DFT results

| Crystal | Symmetry | Method | Result |
|---|---|---|---|
| La$_3$AlSn | C2/m, no. 12 | r2SCAN | magnetic polarization J 0.082 T; spin polarization at the Fermi level 45 % |
| Ni$_9$PdAl$_2$ | P4/mmm, no. 123 | r2SCAN | magnetic polarization J 0.37 T; spin polarization at the Fermi level -50 % |
| Sr$_3$Al$_2$ZrO$_9$ | P$\bar{3}$m1, no. 164 | r2SCAN | magnetic polarization J 0.13 T; spin polarization at the Fermi level -84 % |
| NiNpF$_6$ | Fm$\bar{3}$m, no. 225 | r2SCAN+U | magnetic polarization J 0.40 T |
| EuPo | Fm$\bar{3}$m, no. 225 | r2SCAN+rVV10 | magnetic polarization J 1.10 T; spin polarization at the Fermi level 100 % |
| GdFe(CN)$_6$·4H$_2$O | Cmcm, no. 63 | r2SCAN+rVV10 | magnetic polarization J 0.22 T |
| MnCo$_3$Zn$_2$ | Cmmm, no. 65 | r2SCAN | magnetic polarization J 1.22 T; spin polarization at the Fermi level -45 % |
| NpI$_2$Br | C2/m, no. 12 | r2SCAN+rVV10 | magnetic polarization J 0.28 T |
| RbLiPa$_2$Te$_5$ | I4/mcm, no. 140 | r2SCAN+rVV10 | magnetic polarization J 0.082 T; spin polarization at the Fermi level 100 % |
| La$_3$HfN$_4$ | Pmn2$_1$, no. 31 | r2SCAN | magnetic polarization J 0.059 T; spin polarization at the Fermi level 26 % |
| Y$_3$Co$_{13}$B$_2$ | P6/mmm, no. 191 | r2SCAN | magnetic polarization J 0.88 T; spin polarization at the Fermi level -67 % |
| Cs2RhNp2Se6 | P-1 | r2SCAN+rVV10 | magnetic polarization J 0.23 T; spin polarization at the Fermi level 100 % |
| KPu2Cl6 | P-31m | r2SCAN+rVV10 | magnetic polarization J 0.44 T; spin polarization at the Fermi level 100 % |
| Sc$_4$MnPt$_5$ | P4/mmm, no. 123 | r2SCAN | magnetic polarization J 0.32 T; spin polarization at the Fermi level -7 % |
| Sr$_3$As | R$\bar{3}$m, no. 166 | r2SCAN+rVV10 | magnetic polarization J 0.045 T; spin polarization at the Fermi level -20 % |
| V$_4$Mn$_3$Co | Pmmm, no. 47 | r2SCAN | magnetic polarization J 0.18 T; spin polarization at the Fermi level 22 % |